Simulation summary

Crystal	Space group	Method	Result
Al4Pt2Ca	Pnma	r2SCAN	occupation n_5d per Pt atom 9.1; barycentre of the filled part of the Pt 5d band referenced to the Fermi energy -4.16 eV; occupation n_3p per Al atom 2.2; barycentre of the filled part of the Al 3p band referenced to the Fermi energy -3.44 eV
C10H16CdN2O4S4	P-1	r²SCAN+rVV10	occupation n_2p per C atom 2.9; normalized first moment of the occupied C 2p projected density of states about the VBM -4.50 eV; occupation n_2p per O atom 4.8; normalized first moment of the occupied O 2p projected density of states about the VBM -3.54 eV; occupation n_3p per S atom 3.0; normalized first moment of the occupied S 3p projected density of states about the VBM -3.05 eV